Task: estimate the PBEsol+SOC result for Rh substituting for Mo in 2H-MoSe2 (P63/mmc) (1 in 8) (remark: doubtful: the moment doesn't fit the electron count, so bands are partly filled on this k-mesh).
Answer: net spin moment of the cell 1.516 μB, largest spin moment on one atom 0.459 μB and largest orbital moment on one atom, in size 0.035 μB

Task: estimate the r²SCAN result for the neutral point defect V_K (site 2 of 2) in Hf5K4O12 (P-3m1) (42-atom supercell) (remark: doubtful: the moment doesn't fit the electron count, so bands are partly filled on this k-mesh).
Answer: net spin moment of the cell 0.876 μB and largest spin moment on one atom 0.235 μB

Task: estimate the PBEsol result for Re substituting for Si (site 2 of 3) in open-framework Si (Si24) (Cmcm) (1 in 36) (remark: doubtful: the moment doesn't fit the electron count, so bands are partly filled on this k-mesh).
Answer: net spin moment of the cell 0.778 μB and largest spin moment on one atom 0.394 μB

Task: estimate the MS1 result for the neutral point defect V_Ga (site 1 of 5) in AlAsGa5P5 (P3m1) (48-atom supercell) (remark: doubtful: the moment doesn't fit the electron count, so bands are partly filled on this k-mesh).
Answer: net spin moment of the cell 1.667 μB and largest spin moment on one atom 0.274 μB

Q: What does PBEsol give for the point defect In_Ge in Ga2Ge2O7 (P21/c) (1-in-8 replacement)?
A: The net spin moment of the cell is 1 μB and the largest spin moment on one atom is 0.451 μB.

Q: What does revTPSS give for a vanadium-for-titanium substitution in F6SrTi (Fm-3m) (1-in-4 replacement)?
A: The net spin moment of the cell is 1 μB and the largest spin moment on one atom is 0.969 μB.

Q: What does mTASK give for the neutral point defect Cd_Ga in Cd2CuGaS4 (Cm) (32-atom supercell) (remark: doubtful)?
A: The net spin moment of the cell is 0.321 μB and the largest spin moment on one atom is 0.108 μB.

Task: estimate the HSE03 result for a neutral Fe vacancy (10-fold site) in Fe3GeTe2 (P63/mmc) (36-atom cell).
Answer: net spin moment of the cell 45.1 μB and largest spin moment on one atom 3.178 μB

Q: What does r²SCAN give for the point defect Pt_Ta in baddeleyite-type NOTa (1-in-8 replacement)?
A: The net spin moment of the cell is 1 μB and the largest spin moment on one atom is 0.567 μB.

Task: estimate the optB88-vdW+U result for Pb substituting for Li in LiFeCl4 (I-4) (1 in 5).
Answer: net spin moment of the cell 24 μB and largest spin moment on one atom 4.025 μB

Task: estimate the OFR2 result for W substituting for Sn in Cu2HgSnTe4 (I-42m) (1 in 4) (remark: doubtful: the moment doesn't fit the electron count, so bands are partly filled on this k-mesh).
Answer: net spin moment of the cell 1.673 μB and largest spin moment on one atom 1.192 μB

Task: estimate the Hartree-Fock result for the point defect C_O (next to 1 Nb) in tetragonal perovskite KNbO3 (1-in-18 replacement).
Answer: net spin moment of the cell 2 μB and largest spin moment on one atom 1.367 μB

Task: estimate the SCAN+rVV10 result for a neutral Y vacancy (site 3 of 3) in Y2Se3 (C2/m) (30-atom cell).
Answer: net spin moment of the cell 1 μB and largest spin moment on one atom 0.381 μB

Q: What does r²SCAN give for the point defect Sb_Mg (site 1 of 2) in MgO7S2 (P-1) (doped with 16.7% antimony)?
A: The net spin moment of the cell is 1 μB and the largest spin moment on one atom is 0.286 μB.

Task: estimate the r2SCAN+D3(BJ) result for the neutral point defect V_Ge in half-Heusler GeIrNb (48-atom supercell).
Answer: net spin moment of the cell 2 μB and largest spin moment on one atom 0.138 μB

Q: What does HSE06 give for the point defect Au_Pd in L12 FePd3 (Pm-3m) (1-in-24 replacement) (remark: doubtful)?
A: The net spin moment of the cell is 36.28 μB.

Task: estimate the r2SCAN+D3(BJ) result for the point defect As_S (2-fold site) in stibnite (S3Sb2) (1-in-24 replacement).
Answer: net spin moment of the cell 1 μB and largest spin moment on one atom 0.453 μB

Task: estimate the rev-vdW-DF2 result for the neutral point defect V_Zn (next to 4 S) in Cd3S4Se2Zn3 (P-4m2) (24-atom supercell) (remark: doubtful: the moment doesn't fit the electron count, so bands are partly filled on this k-mesh).
Answer: net spin moment of the cell 0.724 μB and largest spin moment on one atom 0.100 μB

Task: estimate the LDA result for the point defect Pd_Ir (site 1 of 3) in AgCuIr3Ru5 (P3m1) (doped with 11.1% palladium) (remark: doubtful).
Answer: net spin moment of the cell 0.822 μB

Q: What does PBEsol give for the point defect N_O (5-fold site) in orthorhombic perovskite BaO3Pb (1-in-18 replacement)?
A: The net spin moment of the cell is 1 μB and the largest spin moment on one atom is 0.804 μB.

Task: estimate the r²SCAN result for the point defect Al_Cd in CdCs2I4 (P21/m) (1-in-4 replacement).
Answer: net spin moment of the cell 1 μB and largest spin moment on one atom 0.340 μB

Q: What does r²SCAN give for the point defect Ni_Rh in a sheet of RhS3Sb (1-in-8 replacement) (remark: doubtful: the moment doesn't fit the electron count, so bands are partly filled on this k-mesh)?
A: The net spin moment of the cell is 1.5 μB and the largest spin moment on one atom is 1.347 μB.

Task: estimate the HSE06 result for Cu substituting for Co in RbCoF3 (P4/mmm) (1 in 6) (remark: doubtful).
Answer: net spin moment of the cell 4 μB and largest spin moment on one atom 2.784 μB

Task: estimate the r²SCAN result for Cu substituting for Ir in Zr2IrCo3 (R-3m) (1 in 4) (remark: doubtful: two programs disagree under PBEsol).
Answer: net spin moment of the cell 14.68 μB

Q: What does N12 give for Se substituting for In in chalcopyrite CuInS2 (I-42d) (1 in 8) (remark: doubtful: the moment doesn't fit the electron count, so bands are partly filled on this k-mesh)?
A: The net spin moment of the cell is 0.554 μB and the largest spin moment on one atom is 0.095 μB.

Q: What does LDA give for Co substituting for Be in orthorhombic BeSiN2 (Pna21) (1 in 8)?
A: The net spin moment of the cell is 3 μB and the largest spin moment on one atom is 2.165 μB.

Q: What does SCAN give for the point defect Ga_Pb (site 1 of 2) in HfO6Pb2Sn (R3) (1-in-6 replacement)?
A: The net spin moment of the cell is 1 μB and the largest spin moment on one atom is 0.417 μB.

Q: What does DD-r2SCANH give for the neutral point defect V_N (next to 3 Al and 1 In) in ordered In0.5Al0.5N (P3m1) (36-atom supercell) (remark: doubtful)?
A: The net spin moment of the cell is 0.000 μB and the largest spin moment on one atom is 0.000 μB.